First-principles data

Calculations on Co3NiCu8 (P-3m1) with OFR2 (remark: doubtful: it includes the strain energy of another functional's geometry) yield an E_mix (ref. NiCu2 and CoCu2, both P-3m1) of 9.638 meV/atom.